Computed values

UPtNaS3 [Cmcm, No. 63] by r2SCAN shifted to the HSE06 gap => refractive index at 589 nm for light polarized along a 2.82, RI at 589 nm (along b) 2.71, index of refraction for c-polarized light (589 nm) 2.81
GdOI [P4/nmm, No. 129] by r2SCAN+rVV10 shifted to the HSE06 gap => optical absorption edge at 1 μm⁻¹ (direct transitions only) 4.74 eV, calculated excess of the optical onset over the energy gap 0.23 eV, optical absorption edge at 10 μm⁻¹ (direct transitions only) 5.12 eV, direct-transition absorption coefficient α(589 nm) 0.00 per μm, maximum theoretical PV efficiency for a 0.5-micrometer-thick absorber (direct absorption only) 0.0 %